We ran DFT-r2SCAN on ScRhCoSi₂ in C2 (-1% uniaxial strain along [100]) and found that its longest Si bond length in the first coordination shell is 2.377 Å and its average lateral strain is 0.223 %.